| Formula | Space group | System | Theory | Transmittance of the wire-grid polariser at a wavelength of 193 nm [%] |
|---|---|---|---|---|
| InSb3O6 | P21/c | gap: own, wavelength: 193, period: 100, width: 30, height: 150 | Meep, on r2SCAN+rVV10 | 28 |